InAl5NAs5 [No. 25] was studied in DFT (r2SCAN), where its volume of the unit cell equals 254.3 Å³, its number of atoms in the cell equals 12 and its volume per atom equals 21.19 Å³.

Within r2SCAN+rVV10, BiIrSe [No. 198] is found to have a volume of the unit cell (Z = 4) of 252.7 Å³.

bismuth trioxide [No. 186] was studied in DFT-PBEsol, where its volume of the unit cell (Z = 4) equals 298.2 Å³ and its volume per atom equals 14.91 Å³.

Within r2SCAN+rVV10, RuSiSe [P21/c] is found to have a volume of the unit cell (Z = 4) of 195.8 Å³ and a volume per atom of 16.32 Å³.

Within rVV10, SnGeSbGaTe5 [No. 156] is found to have a volume of the unit cell of 280.2 Å³ and a number of atoms in the cell of 9.

Within PET-MAD-S 1.6+D3(BJ) (machine-learned potential), willemite-II trisilicon tetranitride [No. 220] is found to have a volume of the unit cell (28 atoms) of 265.5 Å³.

Within DFT-PBEsol, AlBNAs [No. 156] is found to have a volume of the unit cell (4 atoms) of 49.50 Å³.

Within DFT (r2SCAN), Li4Mg2Cd2Bi3Sb [No. 42] is found to have a volume of the unit cell of 1244 Å³, a number of atoms in the cell of 48 and a volume per atom of 25.92 Å³.